{"compound": "LaCuTeS", "space_group": "P2₁/c", "system": "(011) surface, Cu termination above Te, from the bulk band edges", "method": "r2SCAN meta-GGA", "surface ionization potential [eV]": 4.39}
{"compound": "Cu₂GaSbS₄", "space_group": "Pmn2₁", "system": "Mössbauer hyperfine parameters of 121Sb", "method": "r2SCAN meta-GGA", "Sb Mössbauer isomer shift with respect to InSb [mm/s]": -8.17, "Sb quadrupole coupling constant [mm/s]": -2.37, "EFG V_zz (Sb) [×10²¹ V/m²]": 5.40, "η_Q(Sb)": 0.42}
{"compound": "Zr₂InN (0001) on top of hexagonal MoS₂ (0001)", "method": "r2SCAN+rVV10 with HSE06 band edges", "remark": "this method failed a lab check: a barrier's change between two metals on one substrate", "Φ_Bn [eV]": 0.636, "Φ_Bp [eV]": 0.810}
{"compound": "calcium nickel silicide CaNiSi₂", "space_group": "P6₃/mmc", "method": "GGA-PBEsol", "remark": "without LO-TO splitting", "highest optical phonon frequency at Γ [1/cm]": 354}